rhombohedral Fe3CoSi4 (R3, no. 146) by r²SCAN → unit cell volume (hexagonal axes) 259.0 Å³, number of formula units Z 3